## Np1 S4 Tl5 (C2/m)
r2SCAN+rVV10 results
ΔE_hull: 29 meV atom⁻¹
cohesive energy: 3.73 eV/atom
density of states at the Fermi level: 0.19 per eV per atom
unenhanced Sommerfeld coefficient γ: 4.4 mJ/(mol K²)
mass per unit volume: 8.01 g/cm3
energy of formation including the spin-orbit interaction: -0.763 eV/atom

## Al10 Fe2 Tb1 (Cmcm)
r²SCAN results
ΔE_hull: 0.0 meV atom⁻¹
density of states at the Fermi level: 0.28 per eV per atom
unenhanced Sommerfeld coefficient γ: 8.7 mJ/(mol K²)
mass per unit volume: 4.49 g/cm3
net magnetic moment excluding 4f moments: 0.00 μB per formula unit